Computed values

crystal & space group & theory & adsorption energy of F by HSE06+D4 [eV] \\
\hline
SrCaO₄(101̄) surface & C2, No. 5 & the study of adsorption in HSE06+D4 (starting from r²SCAN's structures) & 0.62 \\